Simulation summary

compound	symmetry	functional	modulus of rigidity (G) [GPa]	E [GPa]	Poisson's ratio (μ)	crystallographic density Dx [g/cm^3]	bulk modulus [GPa]	universal anisotropy index (5G_V/GR + KV/KR − 6)
Fe2CuZn	Cmm2	r2SCAN meta-GGA	55.6	148	0.33	8.20	148	4.9